Computed values

formula & symmetry & case & method & remark & result \\
\hline
Pd9CuGa2 & P4/mmm & - & DFT-r2SCAN & - & interband ε$_2$ averaged over 800–2500 nm 54 \\
triclinic NdMoO$_4$Br & P$\bar{1}$, no. 2 & point defect $\mathrm{F_{O}}$, site 2i at 0.19 0.43 0.7, in the growth that favours it most & r2SCAN with HSE06 band edges & further charges may be stable & formation energy with the Fermi level at midgap 1.01 eV \\
Co$_2$PtNi$_2$ & - & (001) slab, about 8 Å thick ({110} on the underlying tetragonal axes), with Pd for the outermost Co & OFR2 & - & density of states N(E) averaged over approximately E$_F$ ± 0.2 eV 1.007 states/eV per atom; spin polarization around the Fermi energy -57.14 %; largest on-site spin moment 1.873 μ_B \\
baddeleyite (ZrO$_2$) & - & ($\mathrm{Si_{Zr}}$ + $\mathrm{Ti_{Zr}}$) complex & DFT-HSE06 & some electrons of Si_Zr–Ti_Zr(-2) may be the host's own; another spin is within 0.1 eV & total magnetisation (charge state -2) 0 μ_B \\
monoclinic Ta$_3$VSe$_{10}$ & Pm, no. 6 & - & r2SCAN+D3(BJ) & - & average volume per atom 31.1 Å³/atom \\
amorphous silicon boron oxynitride (B/(Si+B) = 0.06, N/(N+O) = 0.35) & - & - & r2SCAN+rVV10 & a learned potential made the glass; the cells have voids & ⟨Z*⟩ of B 2.03 e; ⟨Z*⟩ of N -2.08 e; ⟨Z*⟩ of O -1.76 e; ⟨Z*⟩ of Si 3.20 e \\
hexagonal U$_3$TiGe$_5$ & P6$_3$/mcm, no. 193 & - & DFT-PBEsol & - & minority-spin electron-phonon coupling constant λ 0.27; transport EPC parameter in the minority spin channel 0.28 \\
cubic SrYMg$_4$ & F$\bar{4}$3m, no. 216 & - & DFT-r2SCAN & - & first-neighbor distance r(Mg–Mg) 3.08 Å; nearest-neighbour Y–Mg distance 3.64 Å; nearest-neighbour Sr–Mg distance 3.65 Å \\
BaCu2Si3 & Cmcm & - & DFT-r2SCAN & - & Fermi-level density of states 0.36 per eV per atom \\
monoclinic RbCu$_3$S$_2$ & C2/m, no. 12 & - & DFT-r2SCAN & - & Froehlich coupling parameter of the electron polaron 0.986; stabilisation energy of the electron polaron 18 meV; electron polaron mass 0.33 m₀; hole Fröhlich parameter α$_h$ 2.16; hole polaron binding energy 40 meV; mean longitudinal optical phonon energy 18 meV \\
triclinic Pr$_3$CBr$_5$ & P$\bar{1}$, no. 2 & - & r2SCAN+rVV10 & 4f levels left out & bandgap pressure coefficient α$_P$ -70.8 meV/GPa; theoretical volumetric deformation potential of the energy gap 1.63 eV; theoretical volume deformation potential of the minimum direct band gap 1.25 eV; incompressibility K 23.0 GPa \\
triclinic Sr$_2$In$_2$Si$_2$PN$_5$ & P1, no. 1 & - & DFT-PBEsol & - & total (electronic + ionic) dielectric constant 15.4 \\
monoclinic Ga$_2$AlTe$_3$ & C2/m, no. 12 & - & r2SCAN+rVV10 & - & r.m.s. amplitude of vibration of gallium parallel to the a axis at 298 K 0.139 Å; root mean square displacement (RMSD) of Ga along the crystallographic b axis at 298 K 0.121 Å; √⟨u_c²⟩ of Ga at 298 K 0.132 Å; r.m.s. amplitude of vibration of aluminum parallel to the a axis at 298 K 0.128 Å; root mean square displacement (RMSD) of Al along the crystallographic b axis at 298 K 0.118 Å; √⟨u_c²⟩ of Al at 298 K 0.126 Å \\
monoclinic ZnNbF$_6$ & C2/m, no. 12 & - & DFT-r2SCAN & - & electron effective mass m* 28.00 m₀ \\
triclinic PtS$_2$Cl$_6$ & P$\bar{1}$, no. 2 & - & r2SCAN+rVV10 & - & mean Bader basin volume V$_{Bader}$ of Pt 20.8 Å3; mean Bader basin volume V$_{Bader}$ of S 18.0 Å3; mean Bader basin volume V$_{Bader}$ of Cl 27.5 Å3 \\
hexagonal WS$_2$ & P$\bar{6}$m2, no. 187 & - & r2SCAN+rVV10 & - & energy spacing of the two uppermost valence bands 2.02 eV \\
monoclinic SrCuAlS$_3$ & P2$_1$/m, no. 11 & - & DFT-r2SCAN & - & B$_0$ 66 GPa \\
rhombohedral In$_6$TeO$_{12}$ & R$\bar{3}$, no. 148 & - & DFT-r2SCAN & - & nearest-neighbour Te–O distance 1.94 Å; nearest-neighbour In–O distance 2.08 Å \\
cubic Fr$_2$LiYbI$_6$ & Fm$\bar{3}$m, no. 225 & - & r2SCAN+rVV10 & - & ytterbium 5d density of states at the Fermi energy per eV per ytterbium atom 0.008; ytterbium 4f density of states at the Fermi energy per eV per ytterbium atom 2.40; iodine 5p density of states at the Fermi energy per eV per iodine atom 0.69 \\
orthorhombic Dy$_4$Bi$_2$S$_9$ & Pnma, no. 62 & - & DFT-r2SCAN & - & electron effective mass along b 0.46 m₀; effective electron mass in the c direction 0.82 m₀; effective electron mass in the a direction 1.8 m₀ \\
tetragonal ScTi$_2$AlN & P4/mmm, no. 123 & - & DFT-r2SCAN & - & nearest-neighbour Ti–N distance 2.07 Å; nearest-neighbour Sc–N distance 2.17 Å; nearest-neighbour Sc–Al distance 2.92 Å \\
monoclinic Ag$_2$HgSiTe$_4$ & Pc, no. 7 & - & AMSET without the carriers' screening of phonons (r2SCAN's bands fitted to HSE06's, with spin-orbit coupling) & - & μ$_h$ (AMSET, 600 K) 20 cm2/V·s; AMSET power factor S²σ at optimal hole doping at 600 K 9.4 μW/(cm K²); S (AMSET, p = 10¹⁹ cm⁻³, T = 600 K) 353 μV K⁻¹; figure of merit zT at 600 K and optimal hole doping, using an assumed value of κ$_l$ 0.40; AMSET hole mobility along the second-best axis at 600 K 20 cm2/V·s; polar optical phonon scattering rate of holes in the pure crystal at 600 K 132.3 per ps \\
Mg2Ge2AsP3 & C2 & - & G0W0 with spin-orbit coupling & - & theoretical energy gap 2.23 eV \\
monoclinic GdCrBr$_6$ & C2, no. 5 & - & r2SCAN+U+rVV10 & - & opposite-spin valence band edge below the VBM 0.02 eV; width of the fully spin-polarized energy window above the CBM 1.36 eV \\
BaInAsO & Pmc21 & electrons & r2SCAN + spin-orbit coupling & The undoped crystal's own electrons and holes change the coefficient by 10 μV/K or more up to 10¹⁸ per cm³ at 900 K, and the second set's often at heavier doping and lower temperature too. Those values hang on the gap, and on giving electrons and holes the same relaxation time. r2SCAN usually makes a gap too narrow. HSE06 gives these bands a gap of 1.08 eV & S (600 K, doping 1e+18 cm⁻³) -440 μV K⁻¹; S (600 K, doping 1e+19 cm⁻³) -251 μV K⁻¹; S (600 K, doping 1e+20 cm⁻³) -96 μV K⁻¹ \\
Cr3Si-type V$_3$Ge & - & -0.5% uniaxial strain along [001] & PET-OMAD-S (machine-learned potential) & - & strain energy per atom 0.200 meV/atom; uniaxial stress (tension positive) -1.030 GPa \\
cubic Pb$_2$LuAl$_3$O$_8$ & Pn$\bar{3}$m, no. 224 & - & DFT-HSE06 & - & theoretical E$_g$^dir 4.37 eV; theoretical electronic band gap E$_g$ with SOC included 3.55 eV; theoretical min. direct gap (incl. SOC) 3.89 eV \\
orthorhombic Ag$_2$CoF$_4$ & Pbca, no. 61 & - & r2SCAN+U & - & spacing between the uppermost valence band and the next one of like spin 0.00 eV \\
orthorhombic MgScGaO$_4$ & Imma, no. 74 & point defect $\mathrm{V_{O}}$, site 8h at 0 0.01 0.25 & r2SCAN with HSE06 band edges & further charges may be stable & unpaired electron number in the q = +2 state 0.00; unpaired electron number in the q = +1 state 1; unpaired electron number in the q = 0 state 0.00 \\
monoclinic Nb$_2$V$_4$Mo$_3$ & C2/m, no. 12 & - & DFT-r2SCAN & - & net magnetization 0.18 Bohr magnetons per atom \\
tetragonal CaAg$_2$Zn$_4$ & I4/mmm, no. 139 & - & DFT-r2SCAN & - & interband part of Im ε(ω) at a photon energy of 0.5 eV 92; interband part of Im ε(ω) at a photon energy of 0.75 eV 53; interband part of Im ε(ω) at a photon energy of 1 eV 52; interband part of Im ε(ω) at a photon energy of 1.25 eV 25; interband part of Im ε(ω) at a photon energy of 1.5 eV 18; interband part of Im ε(ω) at a photon energy of 2 eV 12 \\
Ca3Pd3Al8 & C2/m & - & DFT-r2SCAN & - & width of the hyperbolic region 0.00 eV; interband ε$_2$ averaged over 800–2500 nm 41 \\